[r2SCAN+U] MnFe(PO4)2 in Pmc21: net moment = 0.00 μB/atom
[r2SCAN] Ti4Y2O11 in C2/c, #15: highest polar longitudinal frequency = 851 cm-1
[r2SCAN] ordered Mg0.5Cd0.5In2S4 in R3m, #160: energy of formation = -0.92 eV/atom
[r2SCAN and r2SCAN+rVV10] Sb6O5F8 in P1, #1 (remark: signs depend on the cell's orientation): Pockels coefficient (r51) = -10.3 pm/V, Pockels coefficient (r33) = -6.24 pm/V, Pockels coefficient (r11) = -5.93 pm/V, Pockels coefficient (r42) = -2.64 pm/V, Pockels coefficient (r61) = -2.44 pm/V, Pockels coefficient (r23) = -2.41 pm/V
[HSEsol] AlB2-type titanium diboride in P6/mmm, #191: lowest optical phonon at the zone centre (negative if imaginary) = 548.0 cm⁻¹
[r2SCAN] Pt5ZnP in P4/mmm: phonon energy below which half of the resistivity at 77 K lies = 9.5 meV
[r2SCAN] yttrium oxytungstate (Y2WO6) in P4_2/mnm, #136, at 300 K: frequency below which heat is carried (50%) = 64 cm-1, frequency below which heat is carried (90%) = 184 cm-1
[r2SCAN] Pt3Co in Pm-3m, #221: density = 18.44 g/cm³, energy above competing phases = -3 meV/atom, cohesive energy = 5.58 eV/atom, states at Fermi level = 0.79 per eV per atom
[r2SCAN+rVV10] HgCaCs2Sb2 in Ibam, #72: mean Bader charge (Cs) = 0.69 e, mean Bader charge (Ca) = 1.36 e, mean Bader charge (Hg) = -0.19 e, mean Bader charge (Sb) = -1.27 e
[HSE06] cadmium telluride (CdTe), (H_i–H_i) defect complex: binding energy (positive if they attract) (H_i(-1) + H_i(+1) → H_i–H_i(0)) = 2.67 eV
[LDA] Bi2SnPbK2 in P3m1, #156: lowest optical phonon at the zone centre (negative if imaginary) = 27.98 cm⁻¹
[HSE06] AlGa2PSb2 in Cm, #8, Te_Sb, 1 in 10: calculated widest gap near the Fermi level = 1.262 eV, calculated gap between filled and empty levels = 0.000 eV
[HSE06] ReSr2O3N in Cmcm, #63: calculated band gap = 0.00 eV
[r2SCAN+rVV10] AlSb(111)B (F-43m)/InP(111)A (F-43m) heterointerface, coincidence cell 3 (remark: not checked against measurements): valence offset (film less substrate) = 0.80 eV, conduction offset (film less substrate) = 1.01 eV
[r2SCAN] RbInZrF6 in P-31c: field gradient Vzz (Rb) = 1.34 ×10²¹ V/m², field gradient's asymmetry (Rb) = 0.00, quadrupole coupling size (Rb) = 4.34 MHz, highest NQR line (Rb) = 2.17 MHz, field gradient Vzz (In) = 3.57 ×10²¹ V/m², field gradient's asymmetry (In) = 0.00
[r2SCAN] CdSnF6 in R-3, at 300 K: median free path (heat carriers) = 10 nm, median speed (heat carriers) = 2.3 km/s, median lifetime (heat carriers) = 4.6 ps
[SCAN] HfLi2K2S4 in C2/m, #12 (remark: doubtful): mean electron mass = 0.53 m_e
[vdW-DF3-opt2] Ge3S2Te4 in P3m1, #156, at 3 GPa: density of states within about 0.2 eV of the Fermi level = 0.613 states/eV per atom
[PET-OMat-S (machine-learned potential)] Al8Ga4PtCoLa2 in I4/mmm, #139: bulk modulus = 84 GPa
[r2SCAN] CdB2F8 in C2/c, #15: calculated band gap = 6.72 eV
[PBEsol] Sc3In3SnGe2Al3 in P-1: bulk modulus = 78 GPa
[PBEsol] PbMgSeTe in P2/m: volume = 27.1 Å³/atom
[r2SCAN] BiGdLi4O6 in C2, #5: net moment = 0.58 μB/atom
[r2SCAN] Ti4Ca4O11 in P1, #1: volume = 11.9 Å³/atom
[r2SCAN+rVV10] Au2CuRbS2 in C2/m, #12: electron density of states mass = 0.54 m_e, effective density of conduction states at 300 K = 1e+19 per cm³, distance to the next conduction band = 1.08 eV, hole mass = 0.53 m_e, hole density of states mass = 0.55 m_e, effective density of valence states at 300 K = 1e+19 per cm³
[r2SCAN+rVV10] BaZn3Sb3 in P63/m: electrons per atom (filled shells, Ba 5p) = 6.0, band centre from the Fermi level (filled shells, Ba 5p) = -13.59 eV, electrons per atom (filled shells, Zn 3d) = 10, band centre from the Fermi level (filled shells, Zn 3d) = -7.22 eV, electrons per atom (filled shells, Sb 5s) = 1.8, band centre from the Fermi level (filled shells, Sb 5s) = -9.08 eV
[the study of a defect in DD-RSH-CAM (on r2SCAN's structures)] mercury titanate (HgTiO3) in P2_1/c, #14, V_O: defect's donor level by DD-RSH-CAM, below the conduction-band bottom = 1.77 eV, defect's deepest level by DD-RSH-CAM, from the nearer band edge = 1.77 eV
[HSE06+SOC] NaSn(C2O4)F·H2O in P-1, #2, electron transport: highest power factor over relaxation time (300 K) = 8.9 ×10¹⁰ W/(m K² s), highest power factor over relaxation time (600 K) = 9.5 ×10¹⁰ W/(m K² s), highest power factor over relaxation time (900 K) = 8.6 ×10¹⁰ W/(m K² s)
[HSE06] TaAu in Cmcm: bulk modulus = 198 GPa
[r2SCAN] Zr2NiIr in Pmn21: mean Bader charge (Zr) = 1.59 e, mean Bader charge (Ni) = -1.06 e, mean Bader charge (Ir) = -2.13 e
[r2SCAN] Cu2Ba3O6 in I4/mmm, #139, (101)-oriented surface, 3.8 Å film: density of states within about 0.2 eV of the Fermi level = 0.810 states/eV per atom
[r2SCAN] LaIr6Ge6 in P6/mmm: interband ε2 (3 eV) = 15, interband ε2 (5 eV) = 10